First-principles data

| formula | symmetry | method | result |
|---|---|---|---|
| monoclinic Cs₂ThTe₃ | No. 12 | r²SCAN+rVV10 | V/N 45.0 Å3/atom |
| La4GeSiSe2 | Imma | r²SCAN+rVV10 | nearest-neighbour La–Si distance 3.05 Å; nearest-neighbour La–Ge distance 3.06 Å; nearest-neighbour La–Se distance 3.14 Å |